| formula | symmetry | system | functional | remark | result | expt. |
|---|---|---|---|---|---|---|
| hexagonal Ce2CoSi3 | P6/mmm | - | DFT-r2SCAN | - | mass density 5.99 g/cm3 | - |
| non-crystalline 66.7SiO2–16.7Al2O3–16.7P2O5 (mol%) | - | - | r2SCAN+rVV10 | a learned potential made the glass | ρ 2.41 g/cm3 | - |
| Mo7Se8 | P31 | - | DFT-r2SCAN | - | mass density 6.85 g/cm3; energy above the lowest-energy combination of other phases 70 meV/atom; cohesive energy of the solid 4.50 eV per atom; density of states at the Fermi level 0.25 per eV per atom | - |
| Y4GeS3 | R-3m | - | r2SCAN+rVV10 | - | mass density 4.92 g/cm3; energy above the lowest-energy combination of other phases 62 meV/atom; cohesive energy of the solid 5.84 eV per atom; density of states at the Fermi level 0.26 per eV per atom | - |
| orthorhombic LuHfMnNi2 | Pmmm | (1,1) superlattice | DFT-r2SCAN | - | mass density 10.52 g/cm3; average nearest-neighbor distance ⟨dNN⟩ 2.537 Å; cell parameter a 4.094 Å; b-axis length 5.276 Å; c-axis length 7.683 Å; mean separation ⟨d⟩ between hafnium and its 15 closest neighbors 3.043 Å | - |
| Ag2NiRhF8 | P2/m | - | r2SCAN+U | - | mass density 5.29 g/cm3 | - |
| orthorhombic ScZr2Ti3CuTe2 | Amm2 | - | r2SCAN+rVV10 | - | mass density 6.59 g/cm3; energy above the lowest-energy combination of other phases 28 meV/atom; cohesive energy of the solid 5.03 eV per atom; density of states at the Fermi level 0.72 per eV per atom | - |
| amorphous Zr60Hf40 oxynitride with 50% N | - | - | r2SCAN+rVV10 | a learned potential made the glass | ρ 7.361 g/cm3; E 155.881 GPa; avg. CN of cations 5.979; mean nearest-neighbour bond distance 2.153 Å; ΔEf -2.632 eV per atom | - |
| NbCo2As3 | R-3m | - | r2SCAN+rVV10 | - | mass density 8.01 g/cm3; energy above the lowest-energy combination of other phases 190 meV/atom; cohesive energy of the solid 4.56 eV per atom; density of states at the Fermi level 0.68 per eV per atom | - |
| monoclinic KCu3Zr2O6 | C2/m | - | DFT-r2SCAN | - | mass density 4.77 g/cm3; energy above the lowest-energy combination of other phases 73 meV/atom; cohesive energy of the solid 5.63 eV per atom | - |
| monoclinic Co3(PO4)4 | P2_1/c | - | r2SCAN+U | - | mass density 3.07 g/cm3 | - |
| tetragonal SnSe2 | I-42d | - | DFT-r2SCAN | - | mass density 4.713 g/cm3; average nearest-neighbor distance ⟨dNN⟩ 2.548 Å; cell parameter a 6.093 Å; c-axis length 10.50 Å; mean bond length between the Sn site and its 4 nearest neighbours 2.548 Å | SnSe2 (trigonal, P-3m1): density 6.01 g/cm³ |